Calculated properties

We ran r2SCAN + spin-orbit coupling on Bi3SbS6 (space group P21/m) (remark: The undoped crystal's own electrons and holes change the coefficient by 10 μV/K or more up to 10¹⁹ per cm³ at 900 K, and the second set's often at heavier doping and lower temperature too. Those values, of which some even have their sign reversed, hang on the gap, and on giving electrons and holes the same relaxation time. r2SCAN usually makes a gap too narrow. HSE06 gives these bands a gap of 1.19 eV) and found that its intrinsic carrier concentration ni at T = 600 K is 2.5e+16 per cm³ and its intrinsic carrier concentration ni at T = 900 K is 9.3e+17 per cm³. When CoB (space group Pnma, No. 62) is calculated with r2SCAN + spin-orbit coupling (remark: The undoped crystal's own electrons and holes change the coefficient by 10 μV/K or more up to 10²¹ per cm³ at 300 K, up to 10²¹ at 600 K and up to 10²¹ at 900 K, and the second set's often at heavier doping and lower temperature too. Those values, of which some even have their sign reversed, hang on the overlap, and on giving electrons and holes the same relaxation time. r2SCAN can close a real gap. HSE06 gives these bands a gap of 0.11 eV), the intrinsic carrier concentration ni at T = 300 K is 2e+20 per cm³, the intrinsic carrier concentration ni at T = 600 K is 5.8e+20 per cm³ and the intrinsic carrier concentration ni at T = 900 K is 1.1e+21 per cm³. We ran HSE06 + spin-orbit coupling on Cu2Mg2Ba3Sb4 (space group P-3m1, No. 164) and found that its intrinsic carrier concentration ni at T = 300 K is 2.5e+14 per cm³, its intrinsic carrier concentration ni at T = 600 K is 1.9e+17 per cm³ and its intrinsic carrier concentration ni at T = 900 K is 2.3e+18 per cm³. When Sn2Pt2NbSc (space group Pmn21, No. 31) is calculated with HSE06 + spin-orbit coupling, the intrinsic carrier concentration ni at T = 600 K is 2.6e+16 per cm³ and the intrinsic carrier concentration ni at T = 900 K is 9.1e+17 per cm³. When AuCoSe2 (space group R-3m, No. 166) is calculated with HSE06 + spin-orbit coupling, the intrinsic carrier concentration ni at T = 300 K is 1.7e+16 per cm³, the intrinsic carrier concentration ni at T = 600 K is 1.6e+18 per cm³ and the intrinsic carrier concentration ni at T = 900 K is 1e+19 per cm³. We ran r2SCAN + spin-orbit coupling on Ge3TeSe2 (space group P21/m, No. 11) (remark: The undoped crystal's own electrons and holes change the coefficient by 10 μV/K or more up to 10¹⁸ per cm³ at 300 K, up to 10¹⁹ at 600 K and up to 10²⁰ at 900 K, and the second set's often at heavier doping and lower temperature too. Those values, of which some even have their sign reversed, hang on the gap, and on giving electrons and holes the same relaxation time. r2SCAN usually makes a gap too narrow. HSE06 gives these bands a gap of 0.42 eV) and found that its intrinsic carrier concentration ni at T = 300 K is 1.5e+17 per cm³, its intrinsic carrier concentration ni at T = 600 K is 4.4e+18 per cm³ and its intrinsic carrier concentration ni at T = 900 K is 1.8e+19 per cm³. When AlRb6Sb3 (space group P21/m, No. 11) is calculated with HSE06 + spin-orbit coupling, the intrinsic carrier concentration ni at T = 600 K is 6.9e+15 per cm³ and the intrinsic carrier concentration ni at T = 900 K is 2.6e+17 per cm³. We ran r2SCAN + spin-orbit coupling on Nb8SrO14 (space group Pbam, No. 55) (remark: The undoped crystal's own electrons and holes change the coefficient by 10 μV/K or more up to 10¹⁸ per cm³ at 300 K, up to 10²⁰ at 600 K and up to 10²¹ at 900 K, and the second set's often at heavier doping and lower temperature too. Those values, of which some even have their sign reversed, hang on the gap, and on giving electrons and holes the same relaxation time. r2SCAN usually makes a gap too narrow. HSE06 gives these bands a gap of 0.92 eV) and found that its intrinsic carrier concentration ni at T = 300 K is 1.1e+17 per cm³, its intrinsic carrier concentration ni at T = 600 K is 1.3e+19 per cm³ and its intrinsic carrier concentration ni at T = 900 K is 7.5e+19 per cm³. When Cd2HgSeS2 (space group Cmc21, No. 36) is calculated with HSE06 + spin-orbit coupling, the intrinsic carrier concentration ni at T = 900 K is 6.6e+15 per cm³. When PbZnCa (space group P63mc, No. 186) is calculated with r2SCAN + spin-orbit coupling (remark: The undoped crystal's own electrons and holes change the coefficient by 10 μV/K or more up to 10²⁰ per cm³ at 300 K, up to 10²⁰ at 600 K and up to 10²¹ at 900 K, and the second set's often at heavier doping and lower temperature too. Those values, of which some even have their sign reversed, hang on the overlap, and on giving electrons and holes the same relaxation time. r2SCAN can close a real gap. HSE06 gives these bands no gap), the intrinsic carrier concentration ni at T = 300 K is 3e+20 per cm³, the intrinsic carrier concentration ni at T = 600 K is 3.2e+20 per cm³ and the intrinsic carrier concentration ni at T = 900 K is 3.7e+20 per cm³. When ordered Cd0.5Zn0.5SiAs2 (space group I-4, No. 82) is calculated with HSE06 + spin-orbit coupling, the intrinsic carrier concentration ni at T = 900 K is 1.3e+15 per cm³. We ran r2SCAN + spin-orbit coupling on Ag3InAs2O8 (space group C2/m, No. 12) (remark: The undoped crystal's own electrons and holes change the coefficient by 10 μV/K or more up to 10¹⁸ per cm³ at 600 K and up to 10¹⁹ at 900 K, and the second set's often at heavier doping and lower temperature too. Those values, of which some even have their sign reversed, hang on the gap, and on giving electrons and holes the same relaxation time. r2SCAN usually makes a gap too narrow. HSE06 gives these bands a gap of 2.00 eV) and found that its intrinsic carrier concentration ni at T = 600 K is 5.1e+16 per cm³ and its intrinsic carrier concentration ni at T = 900 K is 1.3e+18 per cm³.